Computed values

| Crystal | Space group | Method | Remark | Magnetic moment [μB/formula unit] |
|---|---|---|---|---|
| Nb2TiVO8 | Pmmm | DFT (PBEsol) | another spin order may be lower | 1.95 |
| BIG (Bi3Fe5O12) | - | r2SCAN meta-GGA | - | 5.0 |
| rhombohedral CdGe6Te7 | R3 | r2SCAN+rVV10 | - | 0.00 |
| orthorhombic MgMoB4 | Cmmm | r2SCAN meta-GGA | - | 0.00 |
| monoclinic Ba2W2N5 | C2/m | r2SCAN+rVV10 | - | 0.00 |
| LiNiFeO3 | Pm | r2SCAN+U | - | 0.00 |
| tetragonal Li2HgBr4 | P-42m | DFT (PBEsol) | - | 0.00 |
| cubic K2HfRuO6 | Fm-3m | DFT (PBEsol) | - | 0.18 |